Calculated properties

| Crystal | Symmetry | Case | Method | Remark | Result |
|---|---|---|---|---|---|
| Sn2CdPbSe4 | C2/m | - | HISS+SOC | - | theoretical lowest direct bandgap 0.900 eV; directionally averaged hole effective mass (harmonic mean) 0.154 m_e |
| Cr3Rh2Ir3 | Immm | - | r2SCAN | - | electric field gradient V_zz at Rh 2.69 ×10²¹ V/m²; η of the EFG at Rh 0.04 |
| AlFeMn | P4/nmm | - | PBEsol+DMFT | - | max. long-lived d moment (PM state) 1.017 Bohr magnetons; largest instantaneous d-shell moment m_inst 2.034 Bohr magnetons; quasiparticle mass enhancement 1/Z 2.110 |
| YLaH2I4 | P-6m2 | - | r2SCAN + spin-orbit coupling | - | valence-band spin-splitting energy 4 meV; conduction-band spin splitting 0.00 meV |
| hexagonal MoP (10-10)/hexagonal CdSe (11-20) stack | - | - | r2SCAN+rVV10 with HSE06 band edges | this method failed a lab check: a barrier's change between two metals on one substrate | electron Schottky barrier 0.00 eV; hole Schottky barrier 1.45 eV |
| AgCuGa2Te3S | Cm | +3% biaxial strain in the (001) plane | r2SCAN | - | lowest optical phonon frequency at Γ (imaginary shown as negative) 45.79 cm⁻¹ |
| Au2ScGe | Cmcm | - | r2SCAN | - | theoretical energy gap 0.00 eV |
| Zn2Ti5C3 | R-3m | - | r2SCAN | - | rigidity modulus 92.0 GPa; Young's modulus 228 GPa; Poisson's ratio 0.24; mass density 5.18 g/cm³; B 144 GPa; Ranganathan–Ostoja-Starzewski anisotropy index 0.58 |
| Ni6Mg5Ge | Immm | - | r2SCAN | - | (ρλ)_max (worst transport axis) 11.5 ×10⁻¹⁶ Ω m² |
| ZrSc2La | Pmmm | - | r2SCAN | - | L* value 80; a* value 1; CIE b* 1; CIELAB chroma 2 |
| Ga3ScSe4Te2 | C2 | - | PET-OMAD-S (machine-learned potential) | doubtful: the cell and its end members may not have kept one structure | mixing enthalpy with respect to Immm Sc2Se2Te and Immm Ga2Se2Te 52.40 meV/atom |
| SnAlBa2S5 | Cmc2_1 | - | HSE06 | - | theoretical energy gap 0.34 eV |